{"formula": "GaTaO4", "sg": "I41md", "xc": "r²SCAN", "mean longitudinal polar phonon [meV]": 78}
{"formula": "cubic Ca6FNSn2", "sg": "Fm-3m, cubic", "xc": "r²SCAN", "mean longitudinal polar phonon [meV]": 26}
{"formula": "rhombohedral PdPt3S8", "sg": "R-3m, rhombohedral", "xc": "r²SCAN+rVV10 and r²SCAN", "mean longitudinal polar phonon [meV]": 39}
{"formula": "monoclinic Ag2BiS4Y", "sg": "P2/m, monoclinic", "xc": "r²SCAN", "mean longitudinal polar phonon [meV]": 25}
{"formula": "rhombohedral AgI3Tl2", "sg": "R-3, rhombohedral", "xc": "r²SCAN+rVV10 and r²SCAN", "mean longitudinal polar phonon [meV]": 11}
{"formula": "YScO3", "sg": "P63/mmc", "xc": "r²SCAN", "mean longitudinal polar phonon [meV]": 69}